We ran r2SCAN+rVV10 on TlCsSiS3 [P-1] and found that its EFG tensor eigenvalue Vzz for Cs is 3.83 ×10²¹ V/m², its ηQ(Cs) is 0.47, its magnitude of e²qQ/h at the Cs site is 0.318 MHz, its maximum cesium nuclear quadrupole resonance (NQR) frequency is 0.067 MHz, its EFG tensor eigenvalue Vzz for Tl is -14.3 ×10²¹ V/m² and its ηQ(Tl) is 0.37.

We ran r2SCAN on Al2CO [Pna2_1] and found that its EFG tensor eigenvalue Vzz for C is -0.40 ×10²¹ V/m², its ηQ(C) is 0.22, its EFG tensor eigenvalue Vzz for O is 0.58 ×10²¹ V/m², its ηQ(O) is 0.39, its magnitude of e²qQ/h at the O site is 0.360 MHz and its maximum oxygen nuclear quadrupole resonance (NQR) frequency is 0.105 MHz.

We ran r2SCAN on Zr3PbO7 [P2_1/m] and found that its EFG tensor eigenvalue Vzz for Pb is -32.3 ×10²¹ V/m² and its ηQ(Pb) is 0.48.

We ran r2SCAN+rVV10 on PtRhBa2N [P4/mmm] and found that its EFG tensor eigenvalue Vzz for Ba is -16.9 ×10²¹ V/m², its ηQ(Ba) is 0.54, its magnitude of e²qQ/h at the Ba site is 96.2 MHz, its maximum barium nuclear quadrupole resonance (NQR) frequency is 50.4 MHz, its EFG tensor eigenvalue Vzz for Rh is -19.5 ×10²¹ V/m² and its ηQ(Rh) is 0.00.

When Zr6Sn2O [P4/mnc] is calculated with r2SCAN, the EFG tensor eigenvalue Vzz for Sn is -7.12 ×10²¹ V/m², the ηQ(Sn) is 0.88, the EFG tensor eigenvalue Vzz for O is 1.76 ×10²¹ V/m², the ηQ(O) is 0.00, the magnitude of e²qQ/h at the O site is 1.09 MHz and the maximum oxygen nuclear quadrupole resonance (NQR) frequency is 0.328 MHz.

We ran r2SCAN on In8CoMg2 [P4/mmm] and found that its EFG tensor eigenvalue Vzz for Mg is 0.53 ×10²¹ V/m², its ηQ(Mg) is 0.00, its magnitude of e²qQ/h at the Mg site is 2.53 MHz, its maximum magnesium nuclear quadrupole resonance (NQR) frequency is 0.759 MHz, its EFG tensor eigenvalue Vzz for Co is 1.15 ×10²¹ V/m² and its ηQ(Co) is 0.00.

When Co2CaSi2 [I4/mmm] is calculated with r2SCAN, the EFG tensor eigenvalue Vzz for Ca is -1.68 ×10²¹ V/m², the ηQ(Ca) is 0.00, the magnitude of e²qQ/h at the Ca site is 1.66 MHz, the maximum calcium nuclear quadrupole resonance (NQR) frequency is 0.355 MHz, the EFG tensor eigenvalue Vzz for Co is -3.05 ×10²¹ V/m² and the ηQ(Co) is 0.00.

When GaRhMg2Sr [P4/mmm] is calculated with r2SCAN, the EFG tensor eigenvalue Vzz for Sr is -0.91 ×10²¹ V/m², the ηQ(Sr) is 0.00, the magnitude of e²qQ/h at the Sr site is 6.73 MHz, the maximum strontium nuclear quadrupole resonance (NQR) frequency is 1.12 MHz, the EFG tensor eigenvalue Vzz for Mg is -3.72 ×10²¹ V/m² and the ηQ(Mg) is 0.29.